DFT results

Cu2SnCl6 [R3] by r2SCAN+rVV10 → volume of the unit cell (hexagonal axes) 612.4 Å³, number of atoms in the cell 27, volume per atom 22.68 Å³
YCu3Ti4O12 [Im-3] by r²SCAN → unit cell volume 406.0 Å³, number of atoms in the cell 40